Formula	Theory	Remark	Result
GaSb grown at 700 °C with anion share 1, incorporating 25% AlSb and 10^20.53 zinc atoms per cm³	VASP (PBEsol with hybrid band edges)	-	decimal logarithm of the hole number density per cubic centimetre 20.45; acceptor level above the valence band maximum 0.0164 eV; chemical-potential supersaturation 0.0526 eV
Be-doped GaSb (10^19 cm⁻³) grown at 500 °C with an anion share of 0.6	VASP (PBEsol with hybrid band edges)	-	decimal logarithm of the hole number density per cubic centimetre 19.00; acceptor level above the valence band maximum 0.0101 eV; log10 of the number of compensating elementary charges per cm³ 14.33; chemical-potential supersaturation -0.205 eV
zinc-doped GaSb with a dopant concentration of 10^20.62 cm⁻³, annealed at 400 °C after growth at 700 °C, an anion share of 0.66 and a hydrogen partial pressure of 10^−1 bar	VASP (PBEsol)	-	decimal logarithm of the hole number density per cubic centimetre 20.62
SnS, doped with 10^20.1 cm⁻³ Na, grown at 400 °C with anion share 1 and 10^−2.5 bar of hydrogen, annealed at 275 °C	VASP (PBEsol)	hydrogen from H2 or its compound with the anion, whichever gives it the lower chemical potential	decimal logarithm of the hole number density per cubic centimetre 20.10; log10 of the number of compensating elementary charges per cm³ 13.31; chemical-potential supersaturation -0.0819 eV
Ag-doped SnSe (10^18.9 cm⁻³) grown at 475 °C with an anion share of 1	VASP (PBEsol with hybrid band edges)	-	decimal logarithm of the hole number density per cubic centimetre 19.10; acceptor level above the valence band maximum 0.00916 eV; log10 of the number of compensating elementary charges per cm³ 15.99; chemical-potential supersaturation -0.0407 eV
GaP, doped with 10^17 cm⁻³ Zn, grown at 1000 °C with anion share 0.7 and 10^−1 bar of hydrogen, annealed at 475 °C	our DFT code (r2SCAN)	-	decimal logarithm of the hole number density per cubic centimetre 16.97; log10 of the number of compensating elementary charges per cm³ 13.31; chemical-potential supersaturation -1.41 eV
WS2, doped with 10^20.5 cm⁻³ Nb, grown at 1100 °C with anion share 0.8	our DFT code (r2SCAN)	-	decimal logarithm of the hole number density per cubic centimetre 20.50; log10 of the solubility limit in cm⁻³ 20.87; chemical-potential supersaturation -0.277 eV
SnO, doped with 10^18.8 cm⁻³ Na, grown at 550 °C with anion share 1	our DFT code (r2SCAN)	-	decimal logarithm of the hole number density per cubic centimetre 19.38; acceptor level above the valence band maximum 0.0606 eV; log10 of the solubility limit in cm⁻³ 19.84; chemical-potential supersaturation -0.255 eV